Simulation summary

According to rev-vdW-DF2, tetragonal Na3PS4 (P-421c) has a unit-cell volume (16 atoms) of 337.4 Å³. At the r2SCAN level, monoclinic Al<sub>2</sub>Si<sub>2</sub>O<sub>7</sub> (#12) shows a unit cell volume of 215.2 Å³, a number of atoms in the cell of 22 and a volume per atom of 9.780 Å³. According to PBEsol, VTi3Si2Ge2 (Pmmm) has a volume of the conventional unit cell of 115.9 Å³, a number of atoms in the cell of 8 and a volume per atom of 14.48 Å³. According to r²SCAN+rVV10, orthorhombic Zn<sub>2</sub>GaO<sub>2</sub>(AsO<sub>4</sub>) (#63) has a volume of the unit cell of 860.0 Å³ and a number of formula units Z of 8.